Calculated properties

r2SCAN gives Ca3TaAs3O (Pnma) a d_NN(Ta–O) of 1.88 Å, a d_NN(Ca–O) of 2.38 Å and a d_NN(Ta–As) of 2.42 Å. r2SCAN gives SrMg3Au3 (P63/m) a 400–700 nm absorption cross section per volume of a sphere in water in the small-particle limit of 23 μm²/μm³ and a 700–1350 nm absorption cross section per volume of a sphere in water in the small-particle limit of 3.7 μm²/μm³. r2SCAN+rVV10 and r2SCAN predicts that brushite CaHPO4·2H2O has a dimensionless Fröhlich coupling strength for electrons of 2.54, an e⁻ polaron binding energy of 184 meV, an effective mass of the electron polaron of 0.84 m₀, a valence-band Fröhlich constant of 12.7 and a mean longitudinal optical phonon energy of 70 meV. r2SCAN gives the (10-10) surface of YHg2 (P6/mmm) (ending in Hg over Y) a surface energy σ of 1.14 J/m2. r2SCAN gives AlSi2C2N (R3m) a theoretical density of 3.24 g/cm^3, an E_compound − E_competing phases of 36 meV/atom and a cohesive energy per atom of 6.20 eV per atom. r2SCAN gives NiPtGe (P4/nmm) an electronic density of states N(E_F) with SO coupling of 0.13 per eV per atom. r2SCAN predicts that La2CoAg (Amm2) has a calculated band-gap energy of 0.00 eV. r2SCAN predicts that Sr2MgCu3Sn4 (P-4m2) has a real dielectric function ε_1(633 nm) of -1.4 and an imaginary part of the dielectric constant at a wavelength of 633 nm of 7.9. r2SCAN gives Y4NiZn (F-43m) a magnitude of the Zn quadrupole coupling constant of 2.53 MHz and a frequency of the uppermost Zn NQR line of 0.759 MHz. HSE06 predicts that CdAlAsTe (P3m1) has a calculated band-gap energy of 1.07 eV. r2SCAN predicts that GaAs(100) covered by Y5Si3 has a γ_int of -0.81 J/m2. r2SCAN+U and HSE06 predicts that InGeWO6 (P42nm) has a C11 of 314 GPa, a C12 of 198 GPa, a C13 of 168 GPa, a C33 of 449 GPa, a C44 of 108 GPa and a C66 of 209 GPa.